Computed values

We ran r2SCAN+rVV10 on orthorhombic AsBaCdPSr (Cmc2<sub>1</sub>) and found that its bandgap pressure coefficient α<sub>P</sub> is 59.2 meV/GPa, its calculated band gap volume deformation potential is -2.61 eV, its calculated direct-gap volume deformation potential a<sub>V</sub> is -2.61 eV and its bulk modulus of elasticity is 44.2 GPa. We ran DFT (r2SCAN) on monoclinic KNaO<sub>5</sub>Si<sub>2</sub> (P2<sub>1</sub>/c) and found that its bandgap pressure coefficient α<sub>P</sub> is 96.9 meV/GPa, its calculated band gap volume deformation potential is -4.26 eV, its calculated direct-gap volume deformation potential a<sub>V</sub> is -4.26 eV and its bulk modulus of elasticity is 43.9 GPa.